Task: estimate the HSE06 result for a N-on-O substitution in LaAgOTe (P4/nmm).
Answer: transition level above valence band (0/-1) 0.03 eV and transition level below conduction band (0/-1) 2.37 eV

Q: What does r²SCAN give for SrCuSF (P4/nmm)?
A: The energy above hull is 0.0 meV/atom, the cohesive energy is 4.69 eV/atom and the density is 5.01 g/cm³.